First-principles data

Cu2PdPt8 (P-1), neutral B at an interstitial site, 33-atom cell, from the pure elements
functional: r2SCAN
E_f: -0.34 eV

Fm-3m NbN(100) on Fm-3m K2Te(111)
functional: r2SCAN+rVV10
remark: this method failed a lab check: work of separation
interfacial work of separation: 0.359 J/m²

BCaNi2Rh (P4/mmm)
functional: r2SCAN
DOS at the Fermi level: 0.10 per eV per atom

Bi2Cs3Na2Rb (P3m1)
functional: r2SCAN+rVV10
energy separation between the two highest valence bands: 0.00 eV

AlF6InSn (Cm)
functional: r2SCAN and r2SCAN+rVV10
remark: signs depend on the cell's orientation
purely electronic Pockels coefficient r62: 0.39 pm/V
purely electronic Pockels coefficient r13: 0.15 pm/V
purely electronic Pockels coefficient r11: -1.33 pm/V
purely electronic Pockels coefficient r42: 0.03 pm/V
purely electronic Pockels coefficient r23: 0.03 pm/V
purely electronic Pockels coefficient r33: 0.97 pm/V

cubic KCl(100)/cubic Si(100) interface
functional: r2SCAN+rVV10
shortest nearest-neighbour distance across the interface: 2.27 Å
interface dipole barrier: -1.72 eV

zinc telluride (ZnTe) (I4/m)
functional: vdW-DF3-opt2
formation energy: -0.24 eV per atom
observed: ZnTe (F-43m): formation enthalpy -117.6 kJ/mol

B2MgRu (Pnma)
functional: r2SCAN
per-atom electron population of the occupied Ru(4d) states: 7.3
mean energy of the filled ruthenium 4d states measured from the Fermi level: -3.28 eV
per-atom electron population of the occupied B(2p) states: 2.7
mean energy of the filled boron 2p states measured from the Fermi level: -4.65 eV